compound, source, unit cell volume
"ZnAl2O4 (spinel, Fd-3m, 56 atoms per cell, powder)", experimental, "529.3 Å³, or 9.45 Å³ per atom"
"Cs3Co(NO2)6 (Fm-3, Z = 4)", experimental, "1386 Å³, or 15.75 Å³ per atom"